DFT results

formula  symmetry  system  functional  remark  result
hexagonal SrMg₃Ir₂  P6/mmm, #191  -  r²SCAN  -  energy of formation -0.28 eV per atom
monoclinic Cu₂NiSiO₅  C2/m, #12  at T = 600 K  r2SCAN+U  -  frequency below which heat is carried in 100 nm grains (50%) 67 cm-1; frequency below which heat is carried in 100 nm grains (90%) 257 cm-1
rhombohedral BaSiO₃  R3̄m, #166  cobalt-on-silicon substitution (CoSi), Wyckoff position 6c at (0, 0, 0.38), growth conditions giving the defect its lowest formation energy  r2SCAN with HSE06 band edges  Its formation energy is below zero at every Fermi level, so either the crystal takes up this defect in bulk, or a competing phase that would limit it isn't listed  formation energy with Fermi level at valence band top (charge 0) -0.76 eV; formation energy with Fermi level at valence band top (charge -1) 0.24 eV; formation energy with Fermi level at valence band top (charge -2) 2.87 eV; formation energy with Fermi level at valence band top (charge -3) 7.45 eV
triclinic TaP₄S₄Cl₅  P1̄, #2  -  r2SCAN+rVV10 shifted to the HSE06 gap  -  refractive index at 589 nm (at 28° from b) 2.35; refractive index at 589 nm (nearly perpendicular to the bc plane) 2.39; refractive index at 589 nm (at 16° from c) 2.40
SrPtSb2  Cmcm  -  r2SCAN+rVV10  -  bulk modulus 71 GPa
orthorhombic LaRhSi₂  Cmcm, #63  -  r²SCAN  -  rms displacement at 298 K (La, a) 0.076 Å; rms displacement at 298 K (La, b) 0.074 Å; rms displacement at 298 K (La, c) 0.076 Å; rms displacement at 298 K (Rh, a) 0.086 Å; rms displacement at 298 K (Rh, b) 0.079 Å; rms displacement at 298 K (Rh, c) 0.083 Å
RbCsGaF5  Pmmm  -  PET-MAD-S 1.6 (machine-learned potential)  -  lowest optical phonon at the zone centre (negative if imaginary) 60.93 cm⁻¹
monoclinic Y₈Pd₂Au  C2/m, #12  -  r²SCAN  -  states at the Fermi level per eV per atom of its element (Y 4d) 1.04; states at the Fermi level per eV per atom of its element (Pd 4d) 0.16; states at the Fermi level per eV per atom of its element (Au 5d) 0.15
tetragonal Sr₂AlO₃F  P4/nmm, #129  -  r²SCAN  -  electron density of states mass 0.57 m_e; effective density of conduction states at 300 K 1.1e+19 per cm³; distance to the next conduction band 0.16 eV; hole mass 1.3 m_e; hole density of states mass 3.1 m_e; effective density of valence states at 300 K 1.4e+20 per cm³
tetragonal Sr₂PdAg₃Sb₄  P4̄m2, #115  -  r2SCAN+rVV10  -  density 7.24 g/cm³
cubic Cs₄HF₃  Pm3̄m, #221  -  r2SCAN+rVV10 shifted to the HSE06 gap  -  onset of direct absorption at 10 per μm 5.19 eV; direct absorption at 589 nm 0.00 per μm; efficiency of an ideal solar cell 0.5 μm thick by direct absorption 0.1 %
Ru2MnAl  Fm-3m  -  r²SCAN  -  colour CIELAB (L*) 80; colour CIELAB (a*) 1; colour CIELAB (b*) -1; colour CIELAB (C*) 1
monoclinic Ca₃Rh₂Bi₄  C2/m, #12  -  r2SCAN+rVV10  -  bulk modulus 53 GPa
Mg5Fe3H20  Cm  -  r²SCAN  -  volume 7.1 Å³ per atom
trigonal KLiBiF₆  P3̄1c, #163  -  r2SCAN shifted to the HSE06 gap  -  refractive index at long wavelengths 1.53; electronic permittivity 2.34; refractive index at 589 nm 1.56; birefringence at long wavelengths 0.035
SrLa2Ni4Ga2  C2/m  -  r²SCAN  -  bulk modulus 78 GPa